Simulation summary

r2SCAN+rVV10 run on CaSb2F12 in C2 finished: me* at 6° from the ab-plane normal = 0.81 m_e, electron effective mass in a direction tilted 6 degrees from the a axis = 0.87 m_e, electron mass parallel to the b-axis = 0.88 m_e
r2SCAN+rVV10 run on La2GeBr2 in P-3m1 finished: mn* parallel to the (001) plane = 0.32 m_e, electron effective mass along the c axis = 0.95 m_e
r2SCAN+rVV10 run on C4H7LiO6 in P21/c finished: electron mass parallel to the b-axis = 4.0 m_e, electron effective mass along a = 7.5 m_e
r²SCAN run on EuGdAl3O7 in P21 finished: electron effective mass at 14° from the c axis = 0.79 m_e, effective mass of electrons in the plane perpendicular to that direction = 0.77 m_e
r²SCAN run on Tb2Cu(SO4)2(OH)4 in P21/c finished: electron mass parallel to the b-axis = 3.6 m_e, electron effective mass at 2° from the c axis = 19 m_e
r2SCAN+U run on K3MoO4 in Pmn21 finished: electron effective mass along the c axis = 0.73 m_e, electron effective mass along a = 0.79 m_e, electron mass parallel to the b-axis = 0.80 m_e
r²SCAN run on Sr2AlRuO6 in R-3m finished: mn* parallel to the (001) plane = 1.7 m_e, electron effective mass along the c axis = 20 m_e
r2SCAN+rVV10 run on PbGe3S4 in Pm finished: conduction-band effective mass at 8° from [10−1] = 0.48 m_e, electron effective mass at 31° from the normal to the bc plane = 0.91 m_e, electron mass parallel to the b-axis = 2.3 m_e
r2SCAN+U run on InTaVO6 in C2/c finished: electron effective mass in a direction tilted 2 degrees from the a axis = 1.5 m_e, electron mass parallel to the b-axis = 3.7 m_e, me* at 2° from the ab-plane normal = 5.4 m_e
r²SCAN run on Y2O3 in Pbca finished: electron effective mass along a = 1.3 m_e, electron mass parallel to the b-axis = 2.2 m_e, electron effective mass along the c axis = 3.4 m_e
r2SCAN+rVV10 run on Sr2SnSe4 in P21/c finished: conduction-band effective mass at 7° from [101] = 0.23 m_e, electron mass parallel to the b-axis = 0.31 m_e, conduction-band effective mass at 16° from [10−1] = 0.59 m_e
r2SCAN+rVV10 run on C10H14CoN8O2 in P-1 finished: effective electron mass along a direction 6° from [010] = 39 m_e
r2SCAN+rVV10 run on Cs2HfCl8 in C2/m finished: electron effective mass at 15° from the normal to the bc plane = 0.56 m_e
r²SCAN run on PaPuN2Se in I4mm finished: mn* parallel to the (001) plane = 1.2 m_e, electron effective mass along the c axis = 6.1 m_e
r²SCAN run on K3Ho2ScO6 in C2/m finished: conduction-band effective mass at 2° from [10−1] = 0.80 m_e, effective mass of electrons in the plane perpendicular to that direction = 0.71 m_e
r2SCAN+rVV10 run on Ag5PtCl12 in P-1 finished: conduction-band effective mass at 2° from [110] = 2.4 m_e, conduction-band effective mass at 11° from [1−11] = 8.4 m_e, conduction-band effective mass at 26° from [1−10] = 34 m_e
r²SCAN run on In5S5Cl in P21/m finished: electron mass parallel to the b-axis = 0.35 m_e, conduction-band effective mass at 26° from [10−1] = 0.62 m_e, conduction-band effective mass at 3° from [101] = 1.1 m_e
r2SCAN+rVV10 run on C16H10AgClN4O6 in P-1 finished: conduction-band effective mass at 9° from [1−10] = 7.8 m_e, conduction-band effective mass at 12° from [11−1] = 19 m_e, conduction-band effective mass at 7° from [111] = 46 m_e
r²SCAN run on Na7PaO6 in R3 finished: mn* parallel to the (001) plane = 0.65 m_e, electron effective mass along the c axis = 0.63 m_e
r²SCAN run on LiSrPuO5 in C2/c finished: conduction-band effective mass along the [101] axis = 2.2 m_e, conduction-band effective mass at 8° from [10−1] = 13 m_e, electron mass parallel to the b-axis = 39 m_e
r2SCAN+rVV10 run on Cs3Dy2YS6 in C2/m finished: electron effective mass along a = 0.44 m_e, electron mass parallel to the b-axis = 0.44 m_e, conduction-band effective mass normal to the (001) plane = 0.56 m_e
r²SCAN run on Na6Ca3P4S16 in R3m finished: mn* parallel to the (001) plane = 8.0 m_e, electron effective mass along the c axis = 0.78 m_e
r²SCAN run on KLuP2S6 in P-1 finished: conduction-band effective mass at 17° from [01−1] = 0.85 m_e, conduction-band effective mass at 5° from [011] = 1.8 m_e, electron effective mass at 5° from the normal to the bc plane = 8.1 m_e
r²SCAN run on GePoO4 in I41/amd finished: mn* parallel to the (001) plane = 2.6 m_e, electron effective mass along the c axis = 0.50 m_e